DFT results

1. tetragonal intermetallic Mn2FeIn [P4/mmm, #123]: HISS (remark: doubtful: this method may have relaxed the cell to another structure than the given one) magnetic moment per atom 2.82 Bohr magnetons per atom
2. orthorhombic magnesium tin oxide Mg3Sn2O7 [Cmc21, #36], conduction-band electrons: HSE06 + spin-orbit coupling Seebeck coefficient at room temperature and a carrier concentration of 1e+18 cm⁻³ -348 μV K⁻¹, Seebeck coefficient at room temperature and a carrier concentration of 1e+19 cm⁻³ -164 μV K⁻¹, Seebeck coefficient at room temperature and a carrier concentration of 1e+20 cm⁻³ -46 μV K⁻¹